* Zn₃CdSe₄ (I-42m): MS-PBEl cell volume 395.0 Å³, number of formula units Z 2, volume per atom 24.68 Å³
* YGe3N5 (P212121): DFT-r2SCAN cell volume (Z = 4) 465.1 Å³